DFT results

Task: estimate the PET-MAD-S 1.6+D3(BJ) (machine-learned potential) result for CaNiF6 (space group R-3).
Answer: volume of the conventional unit cell (hexagonal axes) 305.0 Å³, number of formula units Z 3 and volume per atom 12.71 Å³

Task: estimate the r²SCAN+SOC result for Ta2NbHfN4 (space group Pmm2).
Answer: volume of the conventional unit cell 88.32 Å³, number of atoms in the cell 8 and volume per atom 11.04 Å³

Task: estimate the DFT (r2SCAN) result for Ca₂Pd₂NH (space group Pmmm).
Answer: volume of the conventional unit cell 96.12 Å³ and number of atoms in the cell 6

Task: estimate the DFT (r2SCAN) result for wurtzite-stannite Ag₂HgSnSe₄.
Answer: volume of the conventional unit cell (16 atoms) 451.3 Å³